Simulation summary

Q: What does r2SCAN+U give for Na$_2$LiMnCO$_7$P (P1)?
A: The maximum local magnetic moment is 4.24 μ_B, the spontaneous magnetization is 0.00 T and the E(lowest non-FM order) − E(FM) is -3 meV per magnetic atom.

Q: What does r2SCAN+rVV10 give for La$_6$Sb$_2$Se$_3$S (C2/m)?
A: The maximum ρλ over the transport axes is 31.7 ×10⁻¹⁶ Ω m².

Q: What does r²SCAN give for the lanthanum iridium germanide LaIr$_2$Ge (I4$_1$/amd)?
A: The 400–700 nm absorption cross section per volume of a sphere in water in the small-particle limit is 13 μm²/μm³ and the 700–1350 nm absorption cross section per volume of a sphere in water in the small-particle limit is 4.1 μm²/μm³.

Task: estimate the GGA-PBEsol result for La$_2$ZnAl$_3$ intermetallic (R$\bar{3}$m).
Answer: lowest q = 0 optical phonon frequency ν$_{opt}$ (minus sign if imaginary) 98.88 1/cm

Q: What does r²SCAN give for BaMgGa$_2$Al$_2$ intermetallic (P$\bar{3}$m1)?
A: The principal component of the electric field gradient at the barium site is -3.65 ×10²¹ V/m², the EFG asymmetry (Ba) is 0.00, the magnitude of e²qQ/h at the Ba site is 20.8 MHz, the highest Ba NQR frequency is 10.4 MHz, the principal component of the electric field gradient at the magnesium site is 0.07 ×10²¹ V/m² and the EFG asymmetry (Mg) is 0.00.

Task: estimate the r2SCAN+SOC result for HfNi$_6$Ga$_6$ intermetallic (C2/m).
Answer: electronic density of states near the Fermi level (within about 0.4 eV) 0.562 states/eV per atom

Task: estimate the r2SCAN shifted to the HSE06 gap result for SrCuScS3 (C2/m).
Answer: long-wavelength refractive index 2.56, optical dielectric constant 6.56, refractive index at 589 nm 2.82, static electronic birefringence 0.060, Δn at 589 nm 0.113 and photon energy hν at the 1 per micron onset of direct absorption 2.34 eV

Q: What does r2SCAN with HSE06 band edges give for Tm on In's site in Li4InAsO6 (C2) (in the growth that favours it most) (remark: further charges may be stable)?
A: The formation energy ΔE$_f$ with the Fermi level at the center of the bandgap is 0.45 eV.

Task: estimate the r²SCAN result for Nb$_{12}$PtIn$_3$ intermetallic (Pmmm).
Answer: Nb 4d PDOS at E$_F$ (states/eV/Nb atom) 1.28, Pt 5d PDOS at E$_F$ (states/eV/Pt atom) 0.46, In 5s PDOS at E$_F$ (states/eV/In atom) 0.032 and In 5p PDOS at E$_F$ (states/eV/In atom) 0.30

Task: estimate the r²SCAN result for the strontium nickel germanide SrNi$_3$Ge$_2$ (P6$_3$/mmc).
Answer: interband contribution to ε$_2$ at 0.5 eV 28, interband contribution to ε$_2$ at 0.75 eV 18, interband contribution to ε$_2$ at 1 eV 16, interband contribution to ε$_2$ at 1.25 eV 13, interband contribution to ε$_2$ at 1.5 eV 13 and interband contribution to ε$_2$ at 2 eV 9.8

Task: estimate the r²SCAN result for Zr$_2$SiAs$_3$ (Pmn2$_1$).
Answer: net magnetic moment μ 0.0 μB per atom

Task: estimate the r²SCAN result for the rubidium lithium zinc fluoride Rb$_3$Li$_2$ZnF$_9$ (P$\bar{3}$m1).
Answer: net magnetic moment μ 0.1 μB per atom

Task: estimate the r²SCAN result for WMnCoIr (Pmmm).
Answer: R(450 nm) 63 %, R(550 nm) 64 %, R(633 nm) 62 % and R(650 nm) 62 %

Task: estimate the r2SCAN+rVV10 result for FrPbAs (R3m).
Answer: principal component of the electric field gradient at the francium site -22.3 ×10²¹ V/m², EFG asymmetry (Fr) 0.00, principal component of the electric field gradient at the lead site -21.5 ×10²¹ V/m², EFG asymmetry (Pb) 0.00, principal component of the electric field gradient at the arsenic site -8.31 ×10²¹ V/m² and EFG asymmetry (As) 0.00

Task: estimate the r²SCAN result for Be$_3$Cd$_4$Si$_3$O$_{12}$Te (P$\bar{4}$3n).
Answer: principal component of the electric field gradient at the tellurium site 0.00 ×10²¹ V/m²

Task: estimate the r2SCAN+rVV10 shifted to the HSE06 gap result for PtSnN$_4$H$_{12}$Cl$_6$ (Cmce).
Answer: long-wavelength refractive index 1.74, optical dielectric constant 3.04, refractive index at 589 nm 1.77, static electronic birefringence 0.013, Δn at 589 nm 0.018 and Abbe number 33

Task: estimate the r²SCAN result for the calcium aluminum phosphide Ca$_3$AlP$_3$ (P2$_1$/c).
Answer: bulk modulus B 55 GPa

Q: What does r²SCAN give for the silver aluminum tin sulfide AgAlSnS$_4$ (I$\bar{4}$)?
A: The net magnetic moment μ is 0.0 μB per atom.

Q: What does r²SCAN give for the chromium uranium selenide CrUSe$_3$ (Pnma)?
A: The Fermi-level DOS including spin-orbit effects is 0.49 per eV per atom.

Task: estimate the r2SCAN+SOC result for the potassium palladium sulfide K$_2$PdS$_2$ (Immm) (remark: The undoped crystal's own electrons and holes change the coefficient by 10 μV/K or more up to 10¹⁸ per cm³ at 900 K, and the second set's often at heavier doping and lower temperature too. Those values hang on the gap, and on giving electrons and holes the same relaxation time. r2SCAN usually makes a gap too narrow. HSE06 gives these bands a gap of 2.24 eV).
Answer: ratio of a-axis electrical conductivity to relaxation time at 900 K without doping 0.026 ×10¹⁸ per Ω m s, conductivity-to-relaxation-time ratio (undoped, b direction, 900 K) 0.012 ×10¹⁸ per Ω m s and conductivity-to-relaxation-time ratio (undoped, c direction, 900 K) 0.00028 ×10¹⁸ per Ω m s

Q: What does r²SCAN give for the titanium tantalum niobium carbide Ti$_2$TaNbC$_4$ (P2/m)?
A: The Ti 3d PDOS at E$_F$ (states/eV/Ti atom) is 0.41, the Ta 5d PDOS at E$_F$ (states/eV/Ta atom) is 0.36, the Nb 4d PDOS at E$_F$ (states/eV/Nb atom) is 0.50 and the C 2p PDOS at E$_F$ (states/eV/C atom) is 0.15.

Q: What does r2SCAN+U+rVV10 give for the thallium lead manganese chloride TlPbMnCl$_5$ (C2/c)?
A: The size of the spin moment per manganese atom with spin-orbit interaction included is 4.34 μ_B.

Task: estimate the r²SCAN result for the strontium zirconium oxide Sr$_6$ZrO$_8$ (Fm$\bar{3}$m).
Answer: largest ω$_{LO}$ among the polar modes 527 1/cm

Q: What does CHGNet 0.3.0 (machine-learned potential) give for cobalt distannide (CoSn$_2$) (I4/mcm) (uniaxial strain ε = +1.5% along [110]) (remark: without LO-TO splitting)?
A: The highest-frequency Γ mode without LO–TO splitting is 113 1/cm.